Simulation summary

HSE06 gives the Mg–vacancy complex (MgB–VN) in hexagonal boron nitride (remark: at or just beyond a band edge in HSE06) a (2+/+) charge transition level above the VBM of -0.06 eV and a (2+/+) charge transition level below the CBM of 5.61 eV.
r²SCAN with HSE06 band edges gives Cl on O's site in ZnO (F-43m) (remark: further charges may be stable) a (+/0) charge transition level above the VBM of 2.37 eV and a (+/0) charge transition level below the CBM of 0.03 eV.
HSE06 gives O substituting for Se (OSe) in Nb₂Se₉ (P-1, No. 2) (Wyckoff site 2i, x = 0.46, y = 0.3, z = 0.64) a (+/0) charge transition level above the VBM of 0.18 eV, a (+/0) charge transition level below the CBM of 1.30 eV, a (0/-) charge transition level above the VBM of 1.05 eV, a (0/-) charge transition level below the CBM of 0.43 eV, a (-/2-) charge transition level above the VBM of 1.10 eV and a (-/2-) charge transition level below the CBM of 0.38 eV.
HSE06 predicts that Be substituting for Al (BeAl) in aluminum arsenide (AlAs) has a (0/-) charge transition level above the VBM of 0.10 eV and a (0/-) charge transition level below the CBM of 2.00 eV.
HSE06 predicts that Y on Mg's site in rutile MgF2 (P42/mnm) (remark: further charges may be stable) has a (+/0) charge transition level above the VBM of 8.82 eV and a (+/0) charge transition level below the CBM of 0.66 eV.
HSE06 gives interstitial O in Ga2Si2O7 (P21/c) a (2+/+) charge transition level above the VBM of 0.76 eV, a (2+/+) charge transition level below the CBM of 5.07 eV, a (+/0) charge transition level above the VBM of 1.37 eV, a (+/0) charge transition level below the CBM of 4.46 eV, a (0/2-) charge transition level above the VBM of 3.11 eV and a (0/2-) charge transition level below the CBM of 2.72 eV.
HSE06 predicts that O substituting for F (OF) in alpha-calcium pentafluoroaluminate (reduced coordinates (0, 0.06, 0.25), position 4e) has a (+/0) charge transition level above the VBM of 1.32 eV, a (+/0) charge transition level below the CBM of 8.32 eV, a (0/-) charge transition level above the VBM of 4.09 eV and a (0/-) charge transition level below the CBM of 5.54 eV.
DD-RSH-CAM gives Sr substituting for Rb (SrRb) in RbOH·H₂O (Cmc2₁, No. 36) a (+/-) charge transition level above the VBM of 8.63 eV and a (+/-) charge transition level below the CBM of 0.56 eV.